Calculated properties

Mo3W5 (Im-3m) by PBEsol => volume of the unit cell 248.9 Å³, number of formula units Z 2
AgMn2GaTe4 (C2) by r2SCAN+rVV10 => volume of the unit cell 456.8 Å³, number of atoms in the cell 16
InGa4As2Sb3 (R3m) by PET-OMat-S (machine-learned potential) => volume of the unit cell (hexagonal axes) 861.2 Å³, number of formula units Z 3
GaAl5As6 (C222) by PBEsol => volume of the unit cell 547.6 Å³, number of formula units Z 2
Au2S3I (R-3m) by SevenNet-l3i5 (machine-learned potential) => volume of the unit cell (hexagonal axes, 36 atoms) 905.7 Å³
Sr2TiGeO6 (Fm-3m) by r2SCAN => volume of the unit cell 457.2 Å³, number of formula units Z 4
Ca2HoTaO6 (P2_1/c) by HSE06 => volume of the unit cell (20 atoms) 259.8 Å³
Sr2Hf2Ta2O11 (P2_1/c) by HSE06 => volume of the unit cell 860.9 Å³, number of formula units Z 4, volume per atom 12.66 Å³
RbK2BiBr6 (R3) by r2SCAN+rVV10 => volume of the unit cell (hexagonal axes, 30 atoms) 1177 Å³
SrYF5 (C2/c) by r2SCAN => volume of the unit cell 380.5 Å³, number of atoms in the cell 28
Na3Bi (sodium bismuthide) (Fm-3m) by PBEsol => volume of the unit cell 439.0 Å³, number of formula units Z 4
PbSn4S5 (I4/mmm) by r2SCAN => volume of the unit cell (20 atoms) 496.7 Å³
AlBNP (P3m1) by PW91 => volume of the unit cell 47.04 Å³, number of formula units Z 1, volume per atom 11.76 Å³
CeAcVN4 (Cmcm) by r2SCAN => volume of the unit cell (Z = 4) 390.6 Å³
WNbCSi (R3m) by SevenNet-l3i5 (machine-learned potential) => volume of the unit cell (hexagonal axes) 163.7 Å³, number of formula units Z 3
ScGaYAlN4 (Pm) by PBEsol => volume of the unit cell 105.1 Å³, number of atoms in the cell 8
MnHgS2 (P-4m2) by RPBE (remark: not the ground state) => volume of the unit cell (Z = 1) 101.6 Å³
Ca2SrBr6 (P-62m) by r2SCAN+SOC => volume of the unit cell (Z = 1) 256.9 Å³, volume per atom 28.55 Å³
ZrSi (zirconium monosilicide) (Pm-3m) by PET-OMAD-S (machine-learned potential) => volume of the unit cell 35.35 Å³, number of atoms in the cell 2, volume per atom 17.68 Å³
ZnSb2 (Pna2_1) by r2SCAN+rVV10 => volume of the unit cell 367.8 Å³, number of formula units Z 4
BaTiP2O8 (P-3m1) by LDA => volume of the unit cell 162.9 Å³, number of atoms in the cell 12, volume per atom 13.58 Å³
D022 vanadium trialuminide by vdW-DF3-opt2 => volume of the unit cell 116.4 Å³, number of atoms in the cell 8
C12H30I4N2 (C2/m) by SevenNet-0+D3(BJ) (machine-learned potential) => volume of the unit cell (96 atoms) 1063 Å³
Na2CuF4 (P2_1/c) by CHGNet 0.3.0 (machine-learned potential) => volume of the unit cell 178.8 Å³, number of atoms in the cell 14